{"compound": "zinc blende CdS", "space_group": "F4̄3m", "method": "PET-OMat-S (machine-learned potential)", "unit-cell volume [Å³]": 209.2, "number of formula units Z": 4}
{"compound": "rhombohedral potassium bismuth titanium oxide KBiTi₂O₆", "space_group": "R3", "method": "HSE06", "cell volume (hexagonal axes, Z = 3) [Å³]": 447.6, "volume per atom [Å³]": 14.92}